Within PET-OMat-S (machine-learned potential), chalcopyrite-type CuPN2 (biaxial ε∥ = -0.8%, (100) plane) is found to have an E_strained − E_unstrained of 1.206 meV atom⁻¹ and a mean biaxial stress (tension positive) of -2.477 GPa. Within r²SCAN, FeV3O8 [Cm] is found to have a Curie–Weiss θ of -511 K.